Task: estimate the r²SCAN result for yttrium ruthenium indium silicide (Y₃RuIn₃Si₂) [P6̄2m].
Answer: unscreened plasma energy of free electrons 2.33 eV, least unscreened plasma energy over polarisations 2.17 eV, lowest plasmon 13.78 eV, sunlight absorbed by an opaque piece 51 %, daylight through a 10 nm film 23 % and width of hyperbolic range 0.00 eV

Task: estimate the r²SCAN result for the Sc-Hf-Co compound ScHfCo [C2/m].
Answer: elastic constant (C46) 3.1 GPa

Task: estimate the r2SCAN shifted to the HSE06 gap result for praseodymium neptunium oxide (Pr₂NpO₆) [Pnnm].
Answer: refractive index at 589 nm (along a) 1.88, refractive index at 589 nm (along b) 1.98 and refractive index at 589 nm (along c) 1.92

Q: What does HSE06+D3 give for BiTeF [P3m1] (uniaxial strain ∥ [112̄0]: +1.6%)?
A: The volume is 26 Å³/atom.

Q: What does HSE give for KSn(C₂O₄)F [P2₁/c]?
A: The calculated band gap is 3.7 eV.

Q: What does r2SCAN+U give for barium vanadium oxide (Ba₂VO₄) [P2₁/c]?
A: The magnetic moment is 0.1 μB/atom.

Task: estimate the r²SCAN result for the Sc-Rh-Pd-Zn compound Sc₄RhPd₂Zn [R3̄m].
Answer: mean Bader basin volume (Sc) 11.0 Å³, mean Bader basin volume (Rh) 25.3 Å³, mean Bader basin volume (Pd) 25.5 Å³ and mean Bader basin volume (Zn) 21.5 Å³

Q: What does r²SCAN give for the Ru-Rh-Pt compound Ru₄Rh₃Pt₂ [C2/m]?
A: The elastic constant (C46) is 3.8 GPa.

Q: What does r²SCAN give for molybdenum phosphide (MoP₂) [C2/m] (under 3 GPa)?
A: The density of states within about 0.2 eV of the Fermi level is 0.211 states/eV per atom.

Task: estimate the r²SCAN result for sodium gadolinium sulfide (NaGd₄S₅) [I4/m].
Answer: volume 22 Å³/atom

Q: What does r²SCAN give for Mg3B2I12 [P-3]?
A: The magnetic moment is 0.0 μB/atom.

Task: estimate the the RPA on formation and cohesion (on r2SCAN's orbitals) result for vanadium chromium silicide (VCr₂Si₆) [C222].
Answer: formation energy by the RPA -0.30 eV per atom

Task: estimate the r2SCAN+SOC result for Nb₆CuAsP [P6̄] (biaxial ε∥ = +2.4%, (0001) plane).
Answer: density of states within about 0.2 eV of the Fermi level 0.813 states/eV per atom, energy relative to the unstrained cell 13.49 meV/atom and mean in-plane stress, positive in tension 5.595 GPa

Task: estimate the HSE result for Pd₂P₄S₁₁O [P2].
Answer: calculated band gap 2.1 eV

Task: estimate the r²SCAN result for Lu2MgGe2 [P4/mbm].
Answer: states at the Fermi level 0.24 per eV per atom

Q: What does r²SCAN give for calcium aluminum boride (CaAl₂B₂₈) [P1]?
A: The energy above hull is 0.0 meV/atom, the cohesive energy is 6.06 eV/atom and the density is 2.67 g/cm³.